Calculated properties

compound & method & result \\
\hline
P63/mmc Cr2AlC(0001) on C2/c Pd5B2(100) & r2SCAN+rVV10 & W$_{sep}$ 4.43 J m⁻²; shortest interatomic distance across the interface 2.48 Å; contact potential difference (CPD) -0.38 eV \\
Pm-3m RuAl(110)/P2$_1$/m Ta$_2$Se$_3$(10-1) & r2SCAN+rVV10 & W$_{sep}$ 1.56 J m⁻²; shortest interatomic distance across the interface 2.38 Å; contact potential difference (CPD) 0.238 eV \\
C2/c Ta2O5(100) on Pbca HfO2(011) & r2SCAN+rVV10 & W$_{sep}$ 1.97 J m⁻²; shortest interatomic distance across the interface 2.02 Å; interfacial dipole 0.95 eV \\
P4/mmm NbIr(100) on Im-3m W(111), fit 3 & r2SCAN+rVV10 & W$_{sep}$ 6.06 J m⁻²; shortest interatomic distance across the interface 2.50 Å; contact potential difference (CPD) 0.425 eV \\